Calculated properties

DFT (PBEsol) run on YbZrWO₆ [P4mm] finished: unit cell volume = 122.3 Å³, number of atoms in the cell = 9, volume per atom = 13.59 Å³
r2SCAN meta-GGA run on AgCdGaTe3 [C2221] finished: unit cell volume (Z = 4) = 771.6 Å³
r2SCAN meta-GGA run on lanthanum oxybromide (LaOBr) [P4/nmm] finished: unit cell volume = 131.2 Å³, number of formula units Z = 2, volume per atom = 21.86 Å³
SevenNet-l3i5 (machine-learned potential) run on NbV [Cmmm] (remark: doubtful: it relaxed to a cell whose proportions differ from the given one's by over 8%) finished: unit cell volume = 64.27 Å³, number of atoms in the cell = 4
r2SCAN meta-GGA run on PuZnPO [R3̄m] finished: unit cell volume (hexagonal axes, Z = 6) = 415.2 Å³
PET-OMat-S (machine-learned potential) run on Y₄P₃Sb [Cmmm] finished: unit cell volume = 391.5 Å³, number of formula units Z = 2
r2SCANh run on MnTiO₄ [Cmmm] finished: unit cell volume = 116.6 Å³, number of formula units Z = 2
r2SCAN meta-GGA run on TiTa₂C₃ [I4/mmm] finished: unit cell volume (12 atoms) = 129.8 Å³
HSE06+D3(BJ) run on MgVI₄ [R3̄m] finished: unit cell volume (hexagonal axes, Z = 3) = 563.9 Å³, volume per atom = 31.33 Å³
MACE-MPA-0 (machine-learned potential) run on CuSnBiSb [Pm] finished: unit cell volume = 253.9 Å³, number of atoms in the cell = 8
r2SCAN meta-GGA run on Li₂HgGeO₄ [Pmn2₁] finished: unit cell volume (16 atoms) = 189.6 Å³, volume per atom = 11.85 Å³
PET-MAD-S 1.6 (machine-learned potential) run on ScAl₂BN₄ [Pm] finished: unit cell volume = 81.82 Å³, number of atoms in the cell = 8
revPBE run on YSc₂InN₄ [P4mm] finished: unit cell volume = 103.5 Å³, number of atoms in the cell = 8
r2SCAN meta-GGA run on Mg₂Ag₅Ga₂ [C2/c] finished: unit cell volume (Z = 4) = 643.0 Å³
rVV10 run on NiSe₆Br₂ [P1̄] finished: unit cell volume = 239.0 Å³, number of atoms in the cell = 9, volume per atom = 26.56 Å³
HSE12s run on LiAuTe [P6₃mc] finished: unit cell volume = 132.8 Å³, number of atoms in the cell = 6
r2SCAN meta-GGA run on CaPd₂Al [R3̄m] finished: unit cell volume (hexagonal axes, Z = 3) = 239.0 Å³, volume per atom = 19.92 Å³
r2SCAN meta-GGA run on AuHg2InS4 [Pmn21] finished: unit cell volume = 406.2 Å³, number of formula units Z = 2
r2SCAN meta-GGA run on Ti₆Ir₅ [Cmmm] finished: unit cell volume (Z = 2) = 345.6 Å³, volume per atom = 15.71 Å³
DFT (PBEsol) run on Ga2AsSb [P3m1] finished: unit cell volume = 102.3 Å³, number of atoms in the cell = 4
r2SCAN meta-GGA run on Y2HfO5 [C2/c] finished: unit cell volume = 451.5 Å³, number of formula units Z = 4
DFT (PBEsol) run on Ba2C2I [C2/c] finished: unit cell volume (Z = 4) = 584.0 Å³, volume per atom = 29.20 Å³
SevenNet-0 (machine-learned potential) run on RuSi2 [Fm-3m] finished: unit cell volume = 184.1 Å³, number of formula units Z = 4
PET-OMat-S (machine-learned potential) run on Ti₃Zn [I4/mmm] finished: unit cell volume (8 atoms) = 129.9 Å³
r2SCAN meta-GGA run on CuScSnSe₃ [P2₁/m] finished: unit cell volume (Z = 2) = 271.4 Å³, volume per atom = 22.62 Å³
PET-OMat-S (machine-learned potential) run on Ba₂Cu₂CoO₂Se₂ [I4/mmm] (remark: doubtful: it relaxed to a cell whose proportions differ from the given one's by over 8%) finished: unit cell volume (Z = 2) = 340.4 Å³
r2SCAN+rVV10 run on NaBa(N3)2F [I4/mcm] finished: unit cell volume = 573.1 Å³, number of atoms in the cell = 36
Stillinger-Weber (force field) run on Zn6SeS2Te3 [P31m] finished: unit cell volume (Z = 1) = 296.6 Å³, volume per atom = 24.72 Å³
MACE-MPA-0 (machine-learned potential) run on HfTiIr4Zn2 [I-4m2] finished: unit cell volume = 477.5 Å³, number of formula units Z = 4
DFT (PBEsol) run on SrIn [Pm3̄m] finished: unit cell volume (2 atoms) = 64.05 Å³
AM05 run on Pb₃SnCd₂Te₆ [P3m1] finished: unit cell volume = 376.5 Å³, number of atoms in the cell = 12
r2SCAN meta-GGA run on HfSi2GeSe8 [Cmm2] finished: unit cell volume = 554.1 Å³, number of atoms in the cell = 24